DFT results

Task: estimate the r2SCAN+rVV10 shifted to the HSE06 gap result for orthorhombic potassium thioantimonate.
Answer: direct absorption edge (α = 1 μm⁻¹) 3.63 eV, theoretical absorption onset relative to the band gap 0.23 eV, direct absorption edge (α = 10 μm⁻¹) 3.84 eV, optical absorption coefficient for vertical transitions at a wavelength of 589 nm 0.00 per μm and ideal solar cell efficiency for a 0.5 μm thick absorber with direct absorption only 1.0 %

Task: estimate the DFT-r2SCAN result for BaSrNi$_4$Sn$_2$ (P$\bar{6}$m2, No. 187).
Answer: electronic DOS at the Fermi energy 0.66 per eV per atom

Q: What does DFT-PBE give for B2 YMg (Pm-3m)?
A: The elastic stiffness constant C$_{33}$ is 52.7 GPa, the elastic stiffness constant C$_{44}$ is 38.0 GPa and the elastic stiffness constant C$_{66}$ is 38.0 GPa.
Measurements on it find a C44 of 39 GPa.

Task: estimate the r2SCAN+rVV10 result for Sn$_4$TeS$_3$ (Pm, No. 6).
Answer: single-crystal elastic constant C11 36.6 GPa, single-crystal elastic constant C12 30.2 GPa, single-crystal elastic constant C13 17.0 GPa, single-crystal elastic constant C22 76.8 GPa, single-crystal elastic constant C23 16.0 GPa and single-crystal elastic constant C33 52.5 GPa

Task: estimate the DFT-PBEsol result for Rh8PdPt (P4/m).
Answer: average DOS within approximately ±0.2 eV of the Fermi level 1.482 states/eV per atom, G$_H$ 152.2 GPa, VRH Young's modulus 387.6 GPa, elastic stiffness constant C$_{11}$ 463.2 GPa, elastic stiffness constant C$_{12}$ 183.3 GPa and elastic stiffness constant C$_{13}$ 208.6 GPa

Q: What does r2SCAN with HSE06 band edges give for a nickel atom occupying a vanadium lattice site ($\mathrm{Ni_{V}}$) in aluminum vanadate (C2/m, No. 12) (growth conditions giving the lowest defect formation energy) (remark: further charges may be stable)?
A: The energy of formation for net charge +2 with the electron chemical potential at the VBM is 1.54 eV, the energy of formation for net charge +1 with the electron chemical potential at the VBM is 2.69 eV, the energy of formation for net charge 0 with the electron chemical potential at the VBM is 4.09 eV, the energy of formation for net charge -1 with the electron chemical potential at the VBM is 6.04 eV and the energy of formation for net charge -2 with the electron chemical potential at the VBM is 8.25 eV.

Task: estimate the DFT-r2SCAN result for antiperovskite Sc3InB (Pm-3m).
Answer: volume-normalized absorption cross section of a small nanosphere in water (400–700 nm) 14 μm²/μm³ and volume-normalized absorption cross section of a small nanosphere in water (700–1350 nm) 6.9 μm²/μm³

Task: estimate the r2SCAN+rVV10 result for Cs$_2$IrBrCl$_5$ (I4mm, No. 107).
Answer: V$_{zz}$ at the Br nucleus 42.7 ×10²¹ V/m²

Q: What does RPA@PBEsol give for Mo$_2$GaC (C2/m, No. 12) (remark: doubtful: it includes the strain energy of another functional's geometry)?
A: The ΔH$_f$ is -0.08 eV atom⁻¹.

Q: What does r2SCAN+U give for Sr$_3$Ni$_2$O$_6$ (R$\bar{3}$c, No. 167) (600 K)?
A: The lattice thermal conductivity along the a axis within a single 100 nm grain is 2.0 W m-1 K-1, the intragrain lattice thermal conductivity along b for a grain size of 100 nm is 2.0 W m-1 K-1 and the lattice thermal conductivity along the c axis within a single 100 nm grain is 2.5 W m-1 K-1.

Q: What does DFT-r2SCAN give for the (101) surface plane of Zn$_2$GeSiP$_4$ (I$\bar{4}$, No. 82) (Zn-terminated, with P and Ge beneath, from the bulk band edges)?
A: The valence band maximum below the vacuum level is 4.92 eV.

Task: estimate the Boltzmann equation in r2SCAN result for cerium oxyselenide (Pnnm, No. 58).
Answer: off-diagonal fraction κ$_{OD}$/κ$_L$ at 300 K (BTE, r2SCAN) 3.07 % and average phonon broadening relative to mode frequency at 300 K from the BTE with the r2SCAN functional 2.28 %

Q: What does r2SCAN with HSE06 band edges give for a nitrogen atom occupying an oxygen lattice site ($\mathrm{N_{O}}$) in LaNb$_7$O$_{12}$ (P2$_1$/c, No. 14) (Wyckoff 2c, x = 0, y = 0, z = 0.5, in the chemical potential limit that most favors the defect) (remark: further charges may be stable)?
A: The energy of formation for net charge -1 with the electron chemical potential at the VBM is 1.39 eV.

Q: What does DFT-PBEsol give for a manganese atom occupying a platinum lattice site ($\mathrm{Mn_{Pt}}$) in alpha-diplatinum silicide (1-in-16 replacement)?
A: The average DOS within approximately ±0.4 eV of the Fermi level is 0.313 states/eV per atom.

Task: estimate the HSE06+D3 result for C$_{20}$H$_{10}$N$_2$ (P$\bar{1}$, No. 2) (pressure: 4 GPa) (remark: doubtful: the cell isn't fully relaxed).
Answer: theoretical minimum direct energy gap 1.258 eV

Task: estimate the DFT-r2SCAN result for the (110) surface plane of ZnHfN$_2$ (Pna2$_1$, No. 33).
Answer: E$_{surf}$ 1.68 J/m2